r2SCAN gives Se in place of As at the interface of Ag(110) on GaAs(110) (0.73×10¹⁴ per cm²) (remark: an idealized interface; this method failed its lab check on Si and Ge) a Schottky barrier height change for electrons relative to the clean interface of -0.02 eV.
r2SCAN predicts that Pt(001)/GaAs(001) interface with Ge on the Ga site (0.78×10¹⁴ per cm²) (remark: an idealized interface; this method failed its lab check on Si and Ge) has a Schottky barrier height change for electrons relative to the clean interface of 0.00 eV.
r2SCAN gives chlorine interstitial defect at the junction of C49-TiSi2(010) with silicon (001) (1.69×10¹⁴ per cm²) (remark: another sort of site lies lower; a lone dopant may differ; an idealized interface; this method failed its lab check) a Schottky barrier height change for electrons relative to the clean interface of 0.18 eV.
HSE06 predicts that P in place of As at the interface of TiN(001) on In0.5Ga0.5As(001) (1.44×10¹⁴ per cm²) (remark: the Fermi level reaches a band edge; a coarse k-mesh; an idealized interface; the same calculation in r2SCAN failed its lab check on Si and Ge) has a Schottky barrier height change for electrons relative to the clean interface of 0.01 eV.
r2SCAN predicts that F as an interstitial at the interface of ScSi(010) on Si(001) (1.69×10¹⁴ per cm²) (remark: the Fermi level reaches a band edge; an idealized interface; this method failed its lab check) has a Schottky barrier height change for electrons relative to the clean interface of 0.01 eV.